Simulation summary

AgBSe2 (space group I-42d) | DFT (PBEsol) (remark: doubtful: the cell is unstable against strain in DFT) | second-order elastic constant C11 125.7 GPa | second-order elastic constant C12 75.13 GPa | second-order elastic constant C13 71.71 GPa | second-order elastic constant C33 90.27 GPa | second-order elastic constant C44 -21.31 GPa
Nb5Cr4Al (space group P4/mmm) | SevenNet-0 (machine-learned potential) | second-order elastic constant C11 279.7 GPa | second-order elastic constant C12 161.5 GPa | second-order elastic constant C13 162.8 GPa | second-order elastic constant C33 246.5 GPa | second-order elastic constant C44 -29.47 GPa
FeGe(OH)6 (space group P1) | r2SCAN+D4 (remark: in the model cell's axes, which needn't be the real crystal's) | second-order elastic constant C11 170 GPa | second-order elastic constant C12 41.3 GPa | second-order elastic constant C13 45.2 GPa | second-order elastic constant C33 186 GPa | second-order elastic constant C44 39.6 GPa | second-order elastic constant C66 42.7 GPa
W5B21 (space group P63/m) | DFT (PBE) (remark: in the model cell's axes, which needn't be the real crystal's) | second-order elastic constant C11 610 GPa | second-order elastic constant C12 110 GPa | second-order elastic constant C13 145 GPa | second-order elastic constant C33 530 GPa | second-order elastic constant C44 259 GPa | second-order elastic constant C66 250 GPa
LiN3 (space group R-3m) | DFT (PBEsol) (remark: doubtful: the cell is unstable against strain in DFT) | second-order elastic constant C11 56.82 GPa | second-order elastic constant C12 19.19 GPa | second-order elastic constant C13 17.28 GPa | second-order elastic constant C33 163.7 GPa | second-order elastic constant C44 -15.20 GPa
BaSrPdGa (space group R3m) | PET-OMAD-S (machine-learned potential) | second-order elastic constant C11 40.72 GPa | second-order elastic constant C12 21.50 GPa | second-order elastic constant C13 -0.05 GPa | second-order elastic constant C33 -0.01 GPa | second-order elastic constant C44 -0.02 GPa
Rh2CuSi2 (space group P4/mbm) | SevenNet-0 (machine-learned potential) | second-order elastic constant C11 176.8 GPa | second-order elastic constant C12 241.4 GPa | second-order elastic constant C13 169.1 GPa | second-order elastic constant C33 269.5 GPa | second-order elastic constant C44 39.20 GPa
CaZrO3 (space group R-3c) | rigid-ion Morse (force field) | second-order elastic constant C11 336.5 GPa | second-order elastic constant C12 156.0 GPa | second-order elastic constant C13 123.4 GPa | second-order elastic constant C33 234.7 GPa | second-order elastic constant C44 -185.3 GPa
CeCuO3 (space group R-3c) | SevenNet-l3i5 (machine-learned potential) | second-order elastic constant C11 -235.4 GPa | second-order elastic constant C12 650.2 GPa | second-order elastic constant C13 125.8 GPa | second-order elastic constant C33 193.6 GPa | second-order elastic constant C44 2.79 GPa
KCN (space group Pmmn) | DFT (PBE) (remark: in the model cell's axes, which needn't be the real crystal's) | second-order elastic constant C11 25.2 GPa | second-order elastic constant C12 4.4 GPa | second-order elastic constant C13 15.9 GPa | second-order elastic constant C33 36.0 GPa | second-order elastic constant C44 1.5 GPa | second-order elastic constant C66 4.7 GPa
WRuCu (space group I4mm) | DFT (PBEsol) (remark: doubtful: the cell is unstable against strain in DFT) | second-order elastic constant C11 255.2 GPa | second-order elastic constant C12 309.8 GPa | second-order elastic constant C13 217.1 GPa | second-order elastic constant C33 389.2 GPa | second-order elastic constant C44 141.1 GPa
Ge2N2O (space group I4/mmm) | DFT (PBEsol) (remark: doubtful: the cell is unstable against strain in DFT) | second-order elastic constant C11 179.2 GPa | second-order elastic constant C12 253.8 GPa | second-order elastic constant C13 65.86 GPa | second-order elastic constant C33 369.9 GPa | second-order elastic constant C44 43.43 GPa
AuCu (space group Pm-3m) | CHGNet 0.3.0 (machine-learned potential) | second-order elastic constant C11 136.6 GPa | second-order elastic constant C12 138.9 GPa | second-order elastic constant C44 33.12 GPa
NiSiP (space group F-43m) | MACE-MPA-0 (machine-learned potential) (remark: doubtful: the cell is unstable against strain in DFT) | second-order elastic constant C11 140.7 GPa | second-order elastic constant C12 116.2 GPa | second-order elastic constant C44 -3.36 GPa
ZrZn2Ga (space group P63/mmc) | PET-MAD-S 1.6 (machine-learned potential) | second-order elastic constant C11 59.09 GPa | second-order elastic constant C12 168.4 GPa | second-order elastic constant C13 64.51 GPa | second-order elastic constant C33 97.63 GPa | second-order elastic constant C44 25.04 GPa
SnTiO3 (space group I4/m) | SevenNet-0 (machine-learned potential) | second-order elastic constant C11 63.54 GPa | second-order elastic constant C12 25.77 GPa | second-order elastic constant C13 45.70 GPa | second-order elastic constant C33 158.9 GPa | second-order elastic constant C44 -143.1 GPa
Sn2Ge7Si3 (space group P3m1) | DFT (PBEsol) (remark: doubtful: two programs disagree under PBEsol) | second-order elastic constant C11 128.4 GPa | Voigt-Reuss-Hill Poisson ratio ν_VRH 0.226 | empirical Vickers hardness estimate 6.568 GPa
PoCl2 (space group P4/mmm), started as P4/mmm | PET-MAD-S 1.6 (machine-learned potential) | second-order elastic constant C11 94.21 GPa | second-order elastic constant C12 19.44 GPa | second-order elastic constant C13 35.93 GPa | second-order elastic constant C33 101.4 GPa | second-order elastic constant C44 -8.86 GPa